DFT results

| compound | space group | method | result |
|---|---|---|---|
| Cmcm BaPdS2(010) on Fd-3m Si(111) | - | r2SCAN+rVV10 | closest atomic contact across the interface 2.22 Å |
| Hf2GeSb | P63/mmc, #194 | DFT-r2SCAN | D(EF) with spin-orbit interaction 0.53 per eV per atom |